Calculated properties

When Zr8Ir5RhMn2 [Cm] is calculated with PET-OMat-S (machine-learned potential), the frequency of the lowest Γ-point optical mode (negative values denote imaginary frequencies) is 38.26 cm-1.
When La2AsTe [R-3m] (+1% isotropic strain within the (11-20) plane) is calculated with DFT (PBEsol), the frequency of the lowest Γ-point optical mode (negative values denote imaginary frequencies) is 97.11 cm-1.
We ran HSE06+D3(BJ) on Sc4Se3SCl4 [Fmm2] (+2% isotropic strain within the (001) plane) and found that its frequency of the lowest Γ-point optical mode (negative values denote imaginary frequencies) is 82.72 cm-1.
We ran SevenNet-0 (machine-learned potential) on MgCd2BeS4 [Pm] and found that its frequency of the lowest Γ-point optical mode (negative values denote imaginary frequencies) is 44.73 cm-1.
When InGa3P2Sb2 [R3m] is calculated with DFT (PBEsol), the frequency of the lowest Γ-point optical mode (negative values denote imaginary frequencies) is 27.46 cm-1.
We ran HSE06+D3(BJ) on BiN2F5 [Immm] ([010], [100] shear strain component = +3.6%) and found that its frequency of the lowest Γ-point optical mode (negative values denote imaginary frequencies) is 37.18 cm-1.
We ran MACE-MPA-0 (machine-learned potential) on Co2HfGa [P4/mmm] (-1.5% biaxial strain in the (001) plane) and found that its frequency of the lowest Γ-point optical mode (negative values denote imaginary frequencies) is 104.7 cm-1.
We ran SevenNet-0 (machine-learned potential) on ScCuAg2 [P4mm] and found that its frequency of the lowest Γ-point optical mode (negative values denote imaginary frequencies) is 94.12 cm-1.